DFT results

| formula | space group | case | functional | remark | highest Γ-point phonon frequency [cm⁻¹] |
|---|---|---|---|---|---|
| CsAcSe₂ | P6₃/mmc, No. 194 | - | r2SCAN | without LO-TO splitting | 167 |
| cerium(IV) silicate (CeSiO₄) | I4₁/amd, No. 141 | - | r2SCAN | without LO-TO splitting | 920 |
| LaCu₂InO₄ | P-3m1, No. 164 | +3% biaxial strain in the (0001) plane | PBEsol | without LO-TO splitting | 699 |
| SrBi2ZrO6 | R3 | at 4 GPa | PBEsol | without LO-TO splitting | 623 |
| CsZnP | P-6m2, No. 187 | - | BEEF-vdW | without LO-TO splitting | 284 |
| Ca₃PdAs₄ | Immm, No. 71 | - | PBEsol | without LO-TO splitting | 254 |
| RuRhPbO6 | P312 | at 8 GPa | PBEsol | doubtful; without LO-TO splitting | 629 |
| ScTiO₃ | R-3, No. 148 | - | r²SCAN+U | has imaginary modes; without LO-TO splitting | 637 |
| C₁₈H₁₀Br₂N₂O₄ | P2₁/c, No. 14 | - | r²SCAN+D3(BJ) | doubtful: the cell's symmetry or starting geometry may have kept it from a lower structure; without LO-TO splitting | 3209 |
| Ti₂TaAl₃ | Cmmm, No. 65 | - | PET-OMAD-S (machine-learned potential) | without LO-TO splitting | 312 |
| LaPdIn2Si | Imm2 | - | HSE06 | without LO-TO splitting | 324 |
| TaPdIn | Cmcm, No. 63 | - | MACE-MPA-0 (machine-learned potential) | without LO-TO splitting | 164 |
| RbZn₄As₃ | P4/mmm, No. 123 | - | r2SCAN | without LO-TO splitting | 232 |
| Ca₂CuFeO₃Se | P4/nmm, No. 129 | - | r2SCAN | without LO-TO splitting | 678 |
| Ca₂Pd₄SiGeP₂ | Amm2, No. 38 | - | PBEsol | without LO-TO splitting | 415 |
| Nb₄Pd | C2/m, No. 12 | - | HSE06 | without LO-TO splitting | 233 |